ilmenite-type ZnTiO3 (space group R-3); r2SCAN; electron density-of-states effective mass: 14.16 m_0; hole DOS mass: 6.48 m_0; minimum energy separation to the next conduction band for states near the CBM: 0.06 eV; m*_e along the lightest axis: 2.96 m_0; maximum directional electron effective mass: 7.01 m_0; abs(E_c↑ − E_c↓): 0.00 eV
triclinic WSb₁₄O₂₄ (space group No. 1); a calculation of effective masses (r2SCAN on HSE06's structure, without spin-orbit coupling); electron density-of-states effective mass: 3.43 m_0; hole DOS mass: 11.47 m_0; avg. m_h*: 38.52 m_0; minimum energy separation to the next conduction band for states near the CBM: 0.12 eV; m*_e along the lightest axis: 1.71 m_0; maximum directional electron effective mass: 4.85 m_0